r2SCAN+rVV10 shifted to the HSE06 gap run on AlNb4Te8 [No. 160] finished: RI (long-wavelength limit) = 4.00, clamped-ion dielectric permittivity ε(∞) = 16.0, index of refraction at 589 nm = 3.19, birefringence Δn at long wavelengths = 0.096, refractive-index anisotropy at 589 nm = 0.179, photon energy hν at the 1 per micron onset of direct absorption = 0.93 eV